| compound | space group | system | method | remark | near-Fermi-level density of states (DOS, window half-width ≈ 0.4 eV) [states/eV per atom] |
|---|---|---|---|---|---|
| In2SnGeTe4 | P2/m | neutral Ge-on-In antisite (site 2 of 2), 32-atom cell | BLYP | - | 0.394 |
| orthorhombic TiTaRu2 | Cmmm | - | PBEsol | - | 0.849 |
| monoclinic LuSc5SiSe3S2 | Cm | - | TM | - | 0.439 |
| tetragonal Ba2ScBiN6 | P4/mmm | SL with (m, n) = (1, 1) | HISS | doubtful: the cells may be in different spin or electronic states, so their differences needn't come from the stated change | 0.619 |